First-principles data

r²SCAN+rVV10 gives monoclinic Sn₂BiF (No. 11) a cell volume (Z = 2) of 216.6 Å³.
DFT (r2SCAN) gives tetragonal Ra₂SH₂ (No. 139) a unit-cell volume (Z = 2) of 252.1 Å³.